PBEsol gives CdZn6S7 (space group R3m) a hole conductivity effective mass (directional harmonic mean) of 0.554 m0.
GLLB-SC predicts that SrSe3 (space group P-42_1m) has a hole conductivity effective mass (directional harmonic mean) of 1.289 m0.
SCAN predicts that 2H-gallium(III) phosphide (+1.12% shear strain between [1-100] and [11-20]) has a hole conductivity effective mass (directional harmonic mean) of 0.283 m0, a total energy per atom referenced to zero strain of 0.433 meV per atom and a σ_shear of 0.638 GPa. In the lab, unstrained GaP (phase not stated) shows a hole mass of 0.6 m_e (4 K).
PBEsol gives Sc4ZnAs4S (space group R3m) (-1.5% uniaxial strain along [11-20]) a hole conductivity effective mass (directional harmonic mean) of 1.761 m0, a total energy per atom referenced to zero strain of 0.586 meV per atom and a uniaxial stress (+ tensile, − compressive) of -0.459 GPa.
rev-vdW-DF2 gives Bi5SbTe4S5 (space group Cm) (remark: doubtful: the gap is so narrow that the bands may be inverted) a hole conductivity effective mass (directional harmonic mean) of 0.676 m0.
r2SCAN predicts that ordered PbSr0.5Ca0.5Te2 (space group P2/m) has a hole conductivity effective mass (directional harmonic mean) of 0.322 m0.
PBEsol gives Pb5ZnS5Te (space group Cm) a hole conductivity effective mass (directional harmonic mean) of 0.267 m0.
PBEsol predicts that rhombohedral potassium niobium oxide (remark: doubtful) has a hole conductivity effective mass (directional harmonic mean) of 1.649 m0.